Calculated properties

P63/mmc Mo2GaC(0001) on P63/mmc K3As(0001)
functional: r2SCAN+rVV10
remark: this method failed a lab check: work of separation
W_sep: 1.16 J m⁻²

AlN (10-10) (P63mc) grown on Zn2V2O7 (110) (C2/m)
functional: r2SCAN+rVV10
W_sep: 2.13 J m⁻²
minimum distance across the interface d_min: 1.82 Å
dipole-induced potential shift at the interface: 0.376 eV

CdCN2 (01-12) (R-3m) grown on AlGa3N4 (010) (Cm) [wurtzite (11-20)]
functional: r2SCAN+rVV10
W_sep: 0.977 J m⁻²
minimum distance across the interface d_min: 1.93 Å
dipole-induced potential shift at the interface: -1.46 eV

Ti3AlC (100) (Pm-3m) grown on Ti3InN (100) (Pm-3m)
functional: r2SCAN+rVV10
W_sep: 5.01 J m⁻²
minimum distance across the interface d_min: 2.10 Å
work function difference (film minus the substrate): 0.699 eV

ScPt (111) (Pm-3m) grown on NdOBr (001) (P4/nmm)
functional: r2SCAN+rVV10
remark: this method failed a lab check: work of separation
W_sep: 0.510 J m⁻²

P213 RuSi(110) on F-43m CuCl(110)
functional: r2SCAN+rVV10
W_sep: 1.47 J m⁻²
minimum distance across the interface d_min: 2.31 Å

WTe2 (001) (Pmn21) grown on GaN (10-10) (P63mc)
functional: r2SCAN+rVV10
remark: this method failed a lab check: work of separation
W_sep: 0.433 J m⁻²

Mo3Ga (100) (Pm-3n) grown on CoSi (100) (P213)
functional: r2SCAN+rVV10
W_sep: 3.70 J m⁻²
minimum distance across the interface d_min: 2.29 Å
work function difference (film minus the substrate): -0.44 eV

bilayer Sb2SeS2
functional: r2SCAN+rVV10
remark: this method failed a lab check: work of separation
work of separation W_sep: 0.284 J m⁻²

Nb2Se (001) (C2/m) grown on LaZn5 (11-21) (P6/mmm)
functional: r2SCAN+rVV10
W_sep: 1.59 J m⁻²
minimum distance across the interface d_min: 2.53 Å
work function difference (film minus the substrate): -0.28 eV

InGaAs2 (100) (P-4m2) [zincblende (110)] grown on ScTaO4 (110) (P2/c)
functional: r2SCAN+rVV10
W_sep: 0.51 J m⁻²
minimum distance across the interface d_min: 1.95 Å
dipole-induced potential shift at the interface: 0.53 eV

AlAs (110) (F-43m) grown on KNbO3 (010) (Amm2)
functional: r2SCAN+rVV10
W_sep: 1.34 J m⁻²
minimum distance across the interface d_min: 1.83 Å
dipole-induced potential shift at the interface: 1.54 eV

Al6Ge5 (10-11) (R-3c) grown on MgSiAs2 (100) (I-42d)
functional: r2SCAN+rVV10
W_sep: 1.38 J m⁻²
minimum distance across the interface d_min: 2.33 Å
dipole-induced potential shift at the interface: 0.21 eV

P-6m2 WC(10-10) on Im-3m Ta(100)
functional: r2SCAN+rVV10
W_sep: 5.21 J m⁻²
minimum distance across the interface d_min: 2.07 Å
work function difference (film minus the substrate): 1.41 eV

I4/mcm W2B(211) on C2/m GaTe(20-1)
functional: r2SCAN+rVV10
remark: this method failed a lab check: work of separation
W_sep: 1.17 J m⁻²

rutile-type TiO2 (101)–Ir (001) interface
functional: r2SCAN+rVV10
remark: this method failed a lab check: a work of adhesion's change between two substrates
W_sep: 2.13 J m⁻²
metal–substrate work of adhesion W_a (not exceeding 2σ_metal): 2.13 J m⁻²
contact angle θ: 114 degrees

P-6m2 MoP(0001) on P63/mmc Hf(0001)
functional: r2SCAN+rVV10
W_sep: 5.92 J m⁻²
minimum distance across the interface d_min: 2.63 Å
work function difference (film minus the substrate): 1.32 eV

Ca3Ti2O7 (100) (Cmc21) grown on ZrO2 (100) (P42/nmc)
functional: r2SCAN+rVV10
W_sep: 1.34 J m⁻²
minimum distance across the interface d_min: 2.08 Å
dipole-induced potential shift at the interface: -2.07 eV

LiNbO3 (11−20)–Au (111) interface
functional: r2SCAN+rVV10
remark: this method failed a lab check: a work of adhesion's change between two substrates
W_sep: 0.59 J m⁻²
metal–substrate work of adhesion W_a (not exceeding 2σ_metal): 0.59 J m⁻²
contact angle θ: 121 degrees

AlGa3N4 (010) (Cm) [wurtzite (11-20)] grown on AlGaAs2 (100) (P-4m2) [zincblende (110)]
functional: r2SCAN+rVV10
W_sep: 1.30 J m⁻²
minimum distance across the interface d_min: 1.86 Å
dipole-induced potential shift at the interface: -0.34 eV

LaMg2 (100) (Fd-3m) grown on NbN (100) (Fm-3m)
functional: r2SCAN+rVV10
W_sep: 1.94 J m⁻²
minimum distance across the interface d_min: 2.12 Å
work function difference (film minus the substrate): 0.40 eV

Pmmn Cu3Al(100) on P63/mmc InSe(0001)
functional: r2SCAN+rVV10
remark: this method failed a lab check: work of separation
W_sep: 0.520 J m⁻²

Nb4N5 (001) (I4/m) grown on W (100) (Im-3m)
functional: r2SCAN+rVV10
W_sep: 5.99 J m⁻²
minimum distance across the interface d_min: 2.00 Å
work function difference (film minus the substrate): -1.20 eV

Si (110) (Fd-3m) grown on Sc2S3 (001) (Fddd)
functional: r2SCAN+rVV10
W_sep: 1.40 J m⁻²
minimum distance across the interface d_min: 2.24 Å
dipole-induced potential shift at the interface: 0.848 eV